First-principles data

| compound | symmetry | theory | result |
|---|---|---|---|
| LiAg2VO4 | I-4 | r2SCAN meta-GGA | unit cell volume 210.1 Å³; number of atoms in the cell 16 |
| IrRhCuGa | F-43m | GGA-PBEsol | cell volume (Z = 4) 209.0 Å³ |
| chromium germanium carbide MAX phase | - | vdW-DF-cx | unit cell volume 87.60 Å³; number of formula units Z 2 |
| Ti2GeO5 | Imma | r²SCAN+U | conventional cell volume 388.2 Å³; number of formula units Z 4; volume per atom 12.13 Å³ |
| ThSn2N | P4/nmm | r²SCAN+rVV10 | unit cell volume (Z = 2) 187.8 Å³ |
| PdAg7 | Fm-3m | r2SCAN meta-GGA | conventional cell volume 541.4 Å³; number of atoms in the cell 32 |
| AlRuO3 | P21/c | r2SCAN meta-GGA | unit cell volume (80 atoms) 771.2 Å³ |
| D022 TaPd3 | I4/mmm | GGA-PBE | cell volume 124.3 Å³; number of atoms in the cell 8 |